DFT results

formula, symmetry, functional, result
Au2AgMg, No. 225, DFT (r2SCAN), imaginary part of the dielectric constant due to interband transitions at 3 eV 2.1; imaginary part of the dielectric constant due to interband transitions at 5 eV 3.3
CdBaSbF, No. 129, r²SCAN+rVV10, specific heat cv at 298 K 0.246 J g⁻¹ K⁻¹
P42/mnm SnO2(101) on P21/c Bi2O3(010), -, r²SCAN+rVV10 with HSE06 band edges, VBO (SnO2 − Bi2O3) -1.65 eV
Li4(BH4)(NH2)3, I213, DFT (r2SCAN), Kurtz–Perry effective second-harmonic generation coefficient dKP 0.02 pm/V; maximum SHG coefficient d for parallel pump and harmonic polarizations 0.03 pm/V; n 1.593; Miller's delta 0.006 pm/V